Computed values

## La-Ga compound La3Ga5 in Cmcm
r2SCAN results
unscreened plasma energy of free electrons: 2.03 eV
least unscreened plasma energy over polarisations: 1.65 eV
lowest plasmon: 12.70 eV
sunlight absorbed by an opaque piece: 46 %
daylight through a 10 nm film: 24 %
width of hyperbolic range: 0.00 eV

## V-Fe-Co-Ir compound VFeCoIr in Pmmm
r2SCAN results
bulk modulus: 207 GPa

## Ba6PdP2 (barium palladium phosphide) in C2/m
r2SCAN+rVV10 results
elastic constant (C44): 5.8 GPa
elastic constant (C55): 9.1 GPa
elastic constant (C66): 7.4 GPa
elastic constant (C15): 2.4 GPa
elastic constant (C25): 2.8 GPa
elastic constant (C35): 4.4 GPa

## CaHfN2 (calcium hafnium nitride) in R-3m, temperature: 600 K
r2SCAN results
cubic forces at classical thermal displacements percent of harmonic: 17
four phonon percent of heat carrying phonons scattering: 14
tunnelling percent of conductivity: 5

## Sc1 Se3 Si1 in R-3, temperature: 300
derived from AMSET without the carriers' screening of phonons (r2SCAN's bands fitted to HSE06's, with spin-orbit coupling), and from the phonons' Boltzmann equation (r2SCAN+rVV10) results
peak figure of merit with electrons at 300 K for the calculated lattice: 0.04

## L21 MnRh2Sb
r2SCAN results
formation energy: -0.47 eV/atom

## ZnSn4Sb5 in R3m
r2SCAN+rVV10 results
reflectance (450 nm): 45 %
reflectance (550 nm): 38 %
reflectance (633 nm): 37 %
reflectance (650 nm): 40 %

## Gd2 K2 Sb2 Se9 in C2/m
r2SCAN+rVV10 results
mean Bader charge (K): 0.81 e
mean Bader charge (Gd): 1.84 e
mean Bader charge (Sb): 1.00 e
mean Bader charge (Se): -0.81 e

## Cu-Au-Ga compound Cu2AuGa2 in C2/m
r2SCAN results
calculated band gap: 0.00 eV

## Fe1 K2 O7 P2 in P-42_1m, (101) slab, terminated by a half layer of O, with K, a half layer of O and PO beneath, from the bulk band edges
r2SCAN+U results
surface ionization energy: 4.87 eV

## W-Rh-Pt compound WRhPt2 in I-4m2
r2SCAN results
formation energy: -0.27 eV/atom

## Hf1 S6 Se2 Sn3 in P3m1, +1.5% (10-10) biaxial strain
rev-vdW-DF2 results
energy relative to the unstrained cell: 2.315 meV/atom
mean in-plane stress, positive in tension: 1.099 GPa